Simulation summary

At the SevenNet-0 (machine-learned potential) level, the (110) surface of V5MnFe4 [P4/mmm] (4.0 Å film) shows a surface energy of 2.4 J/m².

According to r2SCAN+rVV10, the (001) surface of BaY2S4 [Pnma] has a surface energy of 0.8 J/m².

At the SOGGA level, the (11-20) surface of Ti4GaC2S [P-6m2, No. 187] (film thickness 7.8 Å) (remark: doubtful: it includes the strain energy of another functional's geometry) shows a surface energy of 2.6 J/m².

At the r²SCAN level, the (105) surface of NiAl2 [I4/mmm] (no spin) shows a surface energy of 1.8 J/m².

At the r²SCAN level, the (0001) surface of BaAg9 [P-31m, No. 162] shows a surface energy of 0.6 J/m².

According to r²SCAN, the (102) surface of Ag2AlBS4 [I-4, No. 82] has a surface energy of 0.5 J/m².

At the r2SCAN+rVV10 level, the (110) surface of Sn5Te6 [C2/m, No. 12] shows a surface energy of 0.3 J/m².

At the r²SCAN level, the (11-22) surface of PdPo [P63/mmc] shows a surface energy of 0.6 J/m².

At the HISS level, the (010) surface of Ag5In2Sn2 [P-1, No. 2] (film thickness 5.1 Å) (remark: doubtful: it includes the strain energy of another functional's geometry) shows a surface energy of 0.5 J/m².

According to r²SCAN, the (110) surface of HfTiCu [P4/nmm, No. 129] (film thickness 10.8 Å) has a surface energy of 2.1 J/m².

According to r²SCAN, the (111) surface of InIr2O6 [P2_1/m, No. 11] has a surface energy of 1.3 J/m².

According to r²SCAN, the (010) surface of Ba2Mg2Ga [C2/c, No. 15] (film thickness 11.1 Å) has a surface energy of 0.6 J/m².

According to r²SCAN, the (120) surface of WReCo2B2 [Pmn21] (no spin) has a surface energy of 3.2 J/m².

At the r²SCAN level, the (11-1) surface of ZnSi2PN5 [Cm, No. 8] (remark: may be polar) shows a surface energy of 2.3 J/m².

At the r²SCAN level, the (101) surface of RbPO3 [P-421c] shows a surface energy of 0.2 J/m².

At the r²SCAN level, the (100) surface of CoBe2 [Fd-3m, No. 227] shows a surface energy of 3.0 J/m².